- orthorhombic Ba3GeS5 [#62]: HSE06 theoretical band gap 3.17 eV; vs experiment: band gap 3.0 eV (orthorhombic, single crystal)
- tetragonal ordered CaHf0.5Ti0.5O3 [#87], under 3 GPa: GW (G0W0 from r²SCAN) theoretical band gap 4.96 eV
- tetragonal LiIn3As2Te2 [#115]: HSE06 theoretical band gap 1.14 eV
- rhombohedral ordered In0.25Ga0.75Te0.5Se0.5 [#160], (0001) in-plane biaxial strain of +1%, no out-of-plane cell relaxation: r²SCAN+D3(BJ) theoretical band gap 0.48 eV